{"compound": "ordered TaAl1.5In0.5", "space_group": "Fmmm", "method": "hybrid DFT (HSE06)", "lowest optical-branch frequency at the BZ center (negative for an imaginary mode) [1/cm]": 43.05}
{"compound": "delafossite copper indium oxide", "space_group": "R-3m", "system": "+2.4% shear, axes [11-20] and [1-100]", "method": "DFT (r2SCAN)", "lowest optical-branch frequency at the BZ center (negative for an imaginary mode) [1/cm]": 127.2}